DFT results

1. rhombohedral Ti₂V₂W₃ in R-3m, (10-11) facet, slab thickness = 3.7 Å: PBEsol+DMFT Sommerfeld coefficient 32.221 mJ/(mol K²)
2. rhombohedral Zr₃VS₈ in R-3m, nanosheet, 2-layer slab: PBEsol+DMFT Sommerfeld coefficient 44.82 mJ/(mol K²)